| formula | symmetry | theory | remark | result |
|---|---|---|---|---|
| Sr5OS4 | I4 | r2SCAN+rVV10 and r2SCAN | signs depend on the cell's orientation | piezoelectric stress coefficient (e14) -0.01 C/m²; piezoelectric stress coefficient (e15) 0.00 C/m²; piezoelectric stress coefficient (e31) -0.04 C/m²; piezoelectric stress coefficient (e33) 0.56 C/m² |
| BPSe4 | I-4 | r2SCAN meta-GGA | signs depend on the cell's orientation | piezoelectric stress coefficient (e14) -0.08 C/m²; piezoelectric stress coefficient (e15) 0.07 C/m²; piezoelectric stress coefficient (e31) -0.01 C/m²; piezoelectric stress coefficient (e36) 0.02 C/m² |
| Ti4MgO8 | P1 | r2SCAN+U and HSE06 | signs depend on the cell's orientation | piezoelectric stress coefficient (e11) 0.48 C/m²; piezoelectric stress coefficient (e12) 1.34 C/m²; piezoelectric stress coefficient (e13) -0.61 C/m²; piezoelectric stress coefficient (e14) 0.00 C/m²; piezoelectric stress coefficient (e15) -0.12 C/m²; piezoelectric stress coefficient (e16) -0.09 C/m² |
| Al3AgAs2Se2 | P-4m2 | r2SCAN meta-GGA | signs depend on the cell's orientation | piezoelectric stress coefficient (e15) 0.08 C/m²; piezoelectric stress coefficient (e31) 0.05 C/m² |
| WSrON2 | P1 | r2SCAN meta-GGA | signs depend on the cell's orientation | piezoelectric stress coefficient (e11) -0.27 C/m²; piezoelectric stress coefficient (e12) 0.42 C/m²; piezoelectric stress coefficient (e13) 0.66 C/m²; piezoelectric stress coefficient (e14) -0.35 C/m²; piezoelectric stress coefficient (e15) -3.76 C/m²; piezoelectric stress coefficient (e16) -0.46 C/m² |
| Ca4HoO(BO3)3 | Cm | r2SCAN meta-GGA | signs depend on the cell's orientation | piezoelectric stress coefficient (e11) 0.23 C/m²; piezoelectric stress coefficient (e12) 0.48 C/m²; piezoelectric stress coefficient (e13) -0.20 C/m²; piezoelectric stress coefficient (e15) 0.22 C/m²; piezoelectric stress coefficient (e24) 0.25 C/m²; piezoelectric stress coefficient (e26) 0.60 C/m² |
| BaLuCuFeO5 | P4mm | r2SCAN+U and HSE06 | signs depend on the cell's orientation | piezoelectric stress coefficient (e15) 0.46 C/m²; piezoelectric stress coefficient (e31) 0.17 C/m²; piezoelectric stress coefficient (e33) 2.32 C/m² |
| PdRuTi2Sb2 | I-42d | r2SCAN meta-GGA | signs depend on the cell's orientation | piezoelectric stress coefficient (e14) 0.99 C/m²; piezoelectric stress coefficient (e36) 1.16 C/m² |
| CeSiBO5 | P31 | r2SCAN+U and HSE06 | signs depend on the cell's orientation | piezoelectric stress coefficient (e11) 0.22 C/m²; piezoelectric stress coefficient (e14) 0.06 C/m²; piezoelectric stress coefficient (e15) -0.05 C/m²; piezoelectric stress coefficient (e22) -0.03 C/m²; piezoelectric stress coefficient (e31) -0.26 C/m²; piezoelectric stress coefficient (e33) 0.14 C/m² |
| La4MnOS6 | P63mc | r2SCAN and HSE06 | signs depend on the cell's orientation | piezoelectric stress coefficient (e15) -0.64 C/m²; piezoelectric stress coefficient (e31) -0.03 C/m²; piezoelectric stress coefficient (e33) -0.78 C/m² |
| Cr4OF11 | P1 | r2SCAN+U and HSE06 | signs depend on the cell's orientation | piezoelectric stress coefficient (e31) -0.03 C/m²; piezoelectric stress coefficient (e32) -0.03 C/m²; piezoelectric stress coefficient (e33) -0.01 C/m²; piezoelectric stress coefficient (e34) 0.00 C/m²; piezoelectric stress coefficient (e35) -0.01 C/m²; piezoelectric stress coefficient (e36) -0.01 C/m² |
| Ba2Te2O5 | Pm | r2SCAN meta-GGA | signs depend on the cell's orientation | piezoelectric stress coefficient (e11) -0.62 C/m²; piezoelectric stress coefficient (e12) -0.05 C/m²; piezoelectric stress coefficient (e13) 0.00 C/m²; piezoelectric stress coefficient (e15) -0.05 C/m²; piezoelectric stress coefficient (e24) 0.30 C/m²; piezoelectric stress coefficient (e26) -0.56 C/m² |
| InCdSbTe | R3m | r2SCAN+rVV10 and r2SCAN | signs depend on the cell's orientation | piezoelectric stress coefficient (e15) 0.03 C/m²; piezoelectric stress coefficient (e22) 0.01 C/m²; piezoelectric stress coefficient (e31) -0.01 C/m²; piezoelectric stress coefficient (e33) -0.01 C/m² |
| PtRuZr2Sb2 | I-42d | r2SCAN meta-GGA | signs depend on the cell's orientation | piezoelectric stress coefficient (e14) 0.32 C/m²; piezoelectric stress coefficient (e36) 0.46 C/m² |
| CdCu2SiTe2S2 | C2 | r2SCAN meta-GGA | signs depend on the cell's orientation | piezoelectric stress coefficient (e34) -0.09 C/m²; piezoelectric stress coefficient (e36) -0.10 C/m² |
| Mo2La3O10 | P1 | r2SCAN+U and HSE06 | signs depend on the cell's orientation | piezoelectric stress coefficient (e31) -0.42 C/m²; piezoelectric stress coefficient (e32) -0.16 C/m²; piezoelectric stress coefficient (e33) 0.04 C/m²; piezoelectric stress coefficient (e34) 0.25 C/m²; piezoelectric stress coefficient (e35) -0.32 C/m²; piezoelectric stress coefficient (e36) 0.27 C/m² |
| In2Cu2Te3S | C2 | r2SCAN+rVV10 and r2SCAN | signs depend on the cell's orientation | piezoelectric stress coefficient (e14) 0.03 C/m²; piezoelectric stress coefficient (e16) -0.04 C/m²; piezoelectric stress coefficient (e21) 0.06 C/m²; piezoelectric stress coefficient (e22) 0.06 C/m²; piezoelectric stress coefficient (e23) 0.09 C/m²; piezoelectric stress coefficient (e25) 0.00 C/m² |
| Cd2TeSe | R3m | r2SCAN+rVV10 and r2SCAN | signs depend on the cell's orientation | piezoelectric stress coefficient (e15) -0.08 C/m²; piezoelectric stress coefficient (e22) -0.11 C/m²; piezoelectric stress coefficient (e31) -0.05 C/m²; piezoelectric stress coefficient (e33) 0.20 C/m² |
| InYBa2Te5 | Cmc21 | r2SCAN+rVV10 and r2SCAN | signs depend on the cell's orientation | piezoelectric stress coefficient (e15) 0.07 C/m²; piezoelectric stress coefficient (e24) 0.07 C/m²; piezoelectric stress coefficient (e31) 0.04 C/m²; piezoelectric stress coefficient (e32) 0.29 C/m²; piezoelectric stress coefficient (e33) 0.01 C/m² |
| CeZrF7 | P21 | r2SCAN+U and HSE06 | signs depend on the cell's orientation | piezoelectric stress coefficient (e14) -0.02 C/m²; piezoelectric stress coefficient (e16) 0.14 C/m²; piezoelectric stress coefficient (e21) 0.09 C/m²; piezoelectric stress coefficient (e22) 0.23 C/m²; piezoelectric stress coefficient (e23) 0.08 C/m²; piezoelectric stress coefficient (e25) 0.01 C/m² |
| GaPSe3S | P1 | r2SCAN+rVV10 and r2SCAN | signs depend on the cell's orientation | piezoelectric stress coefficient (e21) 0.03 C/m²; piezoelectric stress coefficient (e22) -0.02 C/m²; piezoelectric stress coefficient (e23) 0.01 C/m²; piezoelectric stress coefficient (e24) 0.01 C/m²; piezoelectric stress coefficient (e25) -0.08 C/m²; piezoelectric stress coefficient (e26) 0.00 C/m² |
| A-site-ordered spinel Cr4InCuS8 | - | r2SCAN and PBEsol+U | signs depend on the cell's orientation | piezoelectric stress coefficient (e14) 0.13 C/m² |
| Y5AgS8 | I-4 | r2SCAN meta-GGA | signs depend on the cell's orientation | piezoelectric stress coefficient (e14) -0.46 C/m²; piezoelectric stress coefficient (e15) 0.15 C/m²; piezoelectric stress coefficient (e31) -0.05 C/m²; piezoelectric stress coefficient (e36) -0.47 C/m² |
| Ga2AuCuTe4 | I-4 | r2SCAN+rVV10 and r2SCAN | signs depend on the cell's orientation | piezoelectric stress coefficient (e14) 0.02 C/m²; piezoelectric stress coefficient (e15) 0.07 C/m²; piezoelectric stress coefficient (e31) 0.04 C/m²; piezoelectric stress coefficient (e36) 0.10 C/m² |
| SnBa3S4 | Pmm2 | r2SCAN+rVV10 and r2SCAN | signs depend on the cell's orientation | piezoelectric stress coefficient (e15) 0.21 C/m²; piezoelectric stress coefficient (e24) -1.61 C/m²; piezoelectric stress coefficient (e31) 0.08 C/m²; piezoelectric stress coefficient (e32) -1.03 C/m²; piezoelectric stress coefficient (e33) -0.04 C/m² |
| TiPb3O5 | P21 | r2SCAN meta-GGA | signs depend on the cell's orientation | piezoelectric stress coefficient (e14) -0.05 C/m²; piezoelectric stress coefficient (e16) -0.14 C/m²; piezoelectric stress coefficient (e21) -0.07 C/m²; piezoelectric stress coefficient (e22) -0.19 C/m²; piezoelectric stress coefficient (e23) -0.01 C/m²; piezoelectric stress coefficient (e25) 0.06 C/m² |
| α-CuI2O6 | - | r2SCAN and HSE06 | signs depend on the cell's orientation | piezoelectric stress coefficient (e14) 0.13 C/m²; piezoelectric stress coefficient (e16) 0.77 C/m²; piezoelectric stress coefficient (e21) 0.80 C/m²; piezoelectric stress coefficient (e22) 1.15 C/m²; piezoelectric stress coefficient (e23) 0.86 C/m²; piezoelectric stress coefficient (e25) 0.16 C/m² |
| Ag2BeSnS4 | I-4 | r2SCAN meta-GGA | signs depend on the cell's orientation | piezoelectric stress coefficient (e14) 0.35 C/m²; piezoelectric stress coefficient (e15) -0.01 C/m²; piezoelectric stress coefficient (e31) 0.06 C/m²; piezoelectric stress coefficient (e36) 0.11 C/m² |
| Sn2Se3S | Pm | r2SCAN+rVV10 and r2SCAN | signs depend on the cell's orientation | piezoelectric stress coefficient (e31) 0.00 C/m²; piezoelectric stress coefficient (e32) -0.08 C/m²; piezoelectric stress coefficient (e33) 0.07 C/m²; piezoelectric stress coefficient (e35) -0.02 C/m² |
| La5InSe8 | I-4 | r2SCAN+rVV10 and r2SCAN | signs depend on the cell's orientation | piezoelectric stress coefficient (e14) -0.37 C/m²; piezoelectric stress coefficient (e15) -0.27 C/m²; piezoelectric stress coefficient (e31) -0.02 C/m²; piezoelectric stress coefficient (e36) -0.29 C/m² |
| SiAs4Se8 | F-43m | r2SCAN+rVV10 and r2SCAN | signs depend on the cell's orientation | piezoelectric stress coefficient (e14) -0.28 C/m² |
| SnIn2Se5 | P1 | r2SCAN+rVV10 and r2SCAN | signs depend on the cell's orientation | piezoelectric stress coefficient (e31) 0.08 C/m²; piezoelectric stress coefficient (e32) 0.06 C/m²; piezoelectric stress coefficient (e33) 0.09 C/m²; piezoelectric stress coefficient (e34) 0.08 C/m²; piezoelectric stress coefficient (e35) 0.24 C/m²; piezoelectric stress coefficient (e36) -0.04 C/m² |